monoclinic Ga$_4$Al$_3$InAs$_4$Sb$_4$ [Cm, #8] / r2SCAN / cell volume V 870.9 Å³ / number of atoms in the cell 32
fcc iridium / RPBE / cell volume V (4 atoms) 58.77 Å³
monoclinic Ag$_2$SbF$_8$ [C2/m, #12] / r2SCAN+D3(BJ) / cell volume V (22 atoms) 311.4 Å³
monoclinic GaAl$_3$InBP$_6$ [Cm, #8] / PBEsol / cell volume V 468.2 Å³ / number of formula units Z 2
NbMoTcS6 [P63/m] / r2SCAN+rVV10 / cell volume V 331.7 Å³ / number of atoms in the cell 18
tetragonal UCo$_2$Ge$_2$ [I4/mmm, #139] / r2SCAN / cell volume V 160.3 Å³ / number of formula units Z 2 / volume per atom 16.03 Å³
beta-silicon carbide / rSCAN / cell volume V (Z = 4) 82.24 Å³
monoclinic MnCo$_2$Se$_6$ [C2/m, #12] / r2SCAN+rVV10 / cell volume V 337.2 Å³ / number of atoms in the cell 18
monoclinic Zr$_2$InSe$_4$ [P2/m, #10] / r2SCAN / cell volume V (Z = 1) 200.2 Å³ / volume per atom 28.60 Å³
Ca6As2PN [P21/c] / r2SCAN+rVV10 / cell volume V 493.2 Å³ / number of atoms in the cell 20
orthorhombic Na$_8$As$_2$Po [Immm, #71] / r2SCAN+rVV10 / cell volume V (Z = 2) 549.1 Å³
monoclinic AlGaV$_2$O$_8$ [Cm, #8] / PBEsol / cell volume V 263.3 Å³ / number of formula units Z 2
orthorhombic SnPb$_3$C$_2$Ge$_2$ [Pmm2, #25] / PBEsol / cell volume V 189.8 Å³ / number of atoms in the cell 8
rhombohedral PdCu$_2$Li$_2$ [R$\bar{3}$m, #166] / HSE03 / cell volume V (hexagonal axes, Z = 3) 192.6 Å³
orthorhombic Mg$_2$CdSe$_2$Te [Cmc2$_1$, #36] / HSE06 / cell volume V 701.7 Å³ / number of formula units Z 4
trigonal Hf$_3$V$_2$CN$_4$ [P3m1, #156] / HSE06 (remark: doubtful) / cell volume V (Z = 1) 107.3 Å³